CoPPd [P4/nmm] | r2SCAN with spin–orbit coupling (remark: The undoped crystal's own electrons and holes change the coefficient by 10 μV/K or more up to 10²¹ per cm³ at 300 K, up to 10²¹ at 600 K and up to 10²¹ at 900 K, and the second set's often at heavier doping and lower temperature too. Those values, of which some even have their sign reversed, hang on the overlap, and on giving electrons and holes the same relaxation time. r2SCAN can close a real gap. HSE06 gives these bands no gap) | Seebeck coefficient α at 300 K without doping -29 μV K⁻¹ | Seebeck coefficient α at 600 K without doping -37 μV K⁻¹ | Seebeck coefficient α at 900 K without doping -32 μV K⁻¹